First-principles data

BiPt2SnSr [P21/m] by r2SCAN+rVV10 → nearest neighbours (Pt–Sn) 2.61 Å, nearest neighbours (Pt–Bi) 2.80 Å, nearest neighbours (Sr–Pt) 3.12 Å
InO3Y [P63cm] by r2SCANh → electronic permittivity 3.84
CeLiPb2S4 [P2/m] by DFT-r2SCAN → energy above hull 49 meV/atom, cohesive energy 4.20 eV/atom, density 5.76 g/cm³
Sc5Si2Te(110) [I4/mcm], outermost layer a half-occupied layer of Sc2Te2, subsurface 2 Sc by DFT-r2SCAN → moment within spheres of topmost atoms (Sc) 0.54 μB
Cs2Ag2Ni(SCN)6·2H2O [P21/c] by r2SCAN+rVV10 → electrons per atom (filled shells, C 2p) 2.1, band centre from the valence band top (filled shells, C 2p) -4.58 eV, electrons per atom (filled shells, O 2p) 5.0, band centre from the valence band top (filled shells, O 2p) -5.45 eV, electrons per atom (filled shells, N 2p) 3.7, band centre from the valence band top (filled shells, N 2p) -3.98 eV
As2BaFeRh [I-4m2] by DFT-r2SCAN → field gradient Vzz (Ba) -6.88 ×10²¹ V/m², field gradient's asymmetry (Ba) 0.01, quadrupole coupling size (Ba) 39.3 MHz, highest NQR line (Ba) 19.6 MHz, field gradient Vzz (Fe) 1.60 ×10²¹ V/m², field gradient's asymmetry (Fe) 0.82
InGa5Sb6 [P31m] by DFT-r2SCAN → formation energy -0.22 eV/atom
Ca5F2N4Nb [Amm2] by DFT-r2SCAN → bulk over shear modulus 2.09, longitudinal sound speed 5.92 km/s, transverse sound speed 3.20 km/s, mean sound speed 3.57 km/s, Debye temperature 421 K, minimum lattice thermal conductivity 1.1 W/(m K)
Pt2Si3 [P63/mmc], Ni substituting for Pt, 1 in 16 by r2SCAN+rVV10 → density of states within about 0.4 eV of the Fermi level 0.259 states/eV per atom
AlCuNiZr [F-43m] by DFT-PBEsol → formation energy -0.52 eV/atom
Ba3Ta2O7 [I4/mmm] by DFT-r2SCAN → spin polarisation of the current, negative for the minority spin 0.00 %, lowest plasma frequency of any direction 1.30 eV, highest plasma frequency of any direction 4.05 eV, resistivity times mean free path 24.1 10⁻¹⁶ Ω m², resistivity times mean free path, along the best axis 17.0 10⁻¹⁶ Ω m², resistivity times mean free path, along the worst axis 145.1 10⁻¹⁶ Ω m²
TmRhB4 [Pbam] by DFT-r2SCAN → unscreened plasma energy of free electrons 2.91 eV, least unscreened plasma energy over polarisations 2.41 eV, lowest plasmon 21.32 eV, sunlight absorbed by an opaque piece 54 %, daylight through a 10 nm film 30 %, width of hyperbolic range 0.00 eV
C3Si2Zr [Pmm2] by DFT-r2SCAN → lattice constant a 3.224 Å, lattice constant b 9.814 Å, lattice constant c 4.645 Å, density 4.146 g/cm³, mean distance to the nearest neighbour 1.947 Å
Ga8Gd16O35 [P1] by DFT-r2SCAN → density 6.92 g/cm³
Ba2CaSe4Sn [P2/m], mobile electrons by HSE06 + SOC → highest power factor over relaxation time (300 K) 12 ×10¹⁰ W/(m K² s), highest power factor over relaxation time (600 K) 37 ×10¹⁰ W/(m K² s), highest power factor over relaxation time (900 K) 64 ×10¹⁰ W/(m K² s)
Sc4SiPS2 [Cccm] by BEEF-vdW → density of states within about 0.4 eV of the Fermi level 0.268 states/eV per atom